Compound & Symmetry & Case & Method & Remark & Result \\
\hline
Mg$_{2}$Cd$_{3}$S$_{3}$Se$_{2}$ & R3m & +3% equibiaxial strain in (0001) & r²SCAN & - & lowest optical phonon at the zone centre (negative if imaginary) 29.06 cm⁻¹ \\
AgPdSn2F11 & C2/m & - & r²SCAN & - & mean electron mass 7.50 m_e \\
Ta3AlC2 & P63/mmc & at 600 K & r²SCAN & - & frequency below which heat is carried (50%) 119 cm-1; frequency below which heat is carried (90%) 178 cm-1 \\
Ba(C$_{2}$H$_{2}$O$_{4}$)(C$_{2}$O$_{4}$)·2H$_{2}$O & C2/c & positive charge carriers (holes) & HSE06 + spin-orbit coupling & The holes are so heavy that they may hop rather than move in bands, which the calculation assumes & Seebeck coefficient at 300 K (doping 1e+18 per cm³) 770 μV/K; Seebeck coefficient at 300 K (doping 1e+19 per cm³) 572 μV/K; Seebeck coefficient at 300 K (doping 1e+20 per cm³) 373 μV/K; Seebeck coefficient at 300 K (doping 1e+21 per cm³) 173 μV/K \\
scandium indium sulfide ScInS$_{2}$ & P6$_{3}$/mmc & - & r²SCAN & - & volume 22.5 Å³/atom \\
francium rubidium vanadium sulfide FrRbVS$_{3}$ & C2/m & - & r²SCAN+rVV10 & - & mean electron mass 4.10 m_e \\
yttrium rhodium nickel boride YRh$_{2}$NiB & P4/mmm & uniaxial strain ∥ [100]: +1% & r²SCAN-L & - & volume 14.2 Å³/atom \\
PdSeO$_{4}$ & C2/c & - & r²SCAN & - & electronic permittivity 4.09; ionic permittivity 1.63; refractive index 2.02; birefringence 0.269; reflectance below the gap 0.115; electronic polarisability 11.2 Å³ per formula unit \\
tantalum vanadium silicide TaVSi & P-62m & - & r²SCAN & - & states at the Fermi level 0.24 per eV per atom \\
Ir5RhSi4 & C2/m & +3.6% biaxial strain in the (001) plane & PET-OMat-S (machine-learned potential) & - & energy relative to the unstrained cell 54.84 meV/atom; mean in-plane stress, positive in tension 15.74 GPa \\
sodium lead neptunium bromide Na$_{2}$PbNpBr$_{8}$ & P2/m & - & r²SCAN+U & - & energy above hull 29 meV/atom; density 4.51 g/cm³ \\
ZrSiO$_{4}$ & I4$_{1}$/amd & interstitial Hf diffusion, zircon-type, charge state +4 & HSE & - & migration barrier (along [0 0 1]) 1.28 eV \\
platinum sulfide Pt$_{5}$S$_{4}$ & P2$_{1}$/c & (10-2) face & r²SCAN+rVV10 & - & surface energy 1.01 J/m2 \\
Y-Co-Ga compound Y$_{4}$CoGa$_{12}$ & Im-3m & - & r²SCAN & - & states at the Fermi level 0.27 per eV per atom \\
yttrium tin nitride Y$_{4}$SnN$_{3}$ & P6$_{3}$/mmc & - & r²SCAN & - & field gradient Vzz (Sn) -35.0 ×10²¹ V/m²; field gradient's asymmetry (Sn) 0.00 \\
Mg-Mo-Pt compound MgMoPt$_{2}$ & P4/mmm & - & r²SCAN & - & calculated band gap with spin-orbit coupling 0.00 eV \\